Calculated properties

Formula  Symmetry  System  Theory  Result
monoclinic niobium manganese phosphide NbMn2P12  C2/c, #15  -  r²SCAN  maximum local spin magnetic moment μ_spin within a sphere 0.48 μB
tetragonal intermetallic Mg3TiNi4  P4/mmm, #123  -  PBEsol  N(E) within ~0.4 eV of EF 0.618 states/eV per atom
monoclinic HfGe2O6  C2/c, #15  (11-1) facet, O-terminated, with Ge beneath  r²SCAN  specific surface energy 0.9 J m⁻²
K2Zr(IO3)6  R-3  electrons  HSE06 with spin–orbit coupling  thermoelectric power at 900 K and a carrier density of 1e+18 cm⁻³ -755 uV/K; thermoelectric power at 900 K and a carrier density of 1e+19 cm⁻³ -557 uV/K; thermoelectric power at 900 K and a carrier density of 1e+20 cm⁻³ -358 uV/K; thermoelectric power at 900 K and a carrier density of 1e+21 cm⁻³ -160 uV/K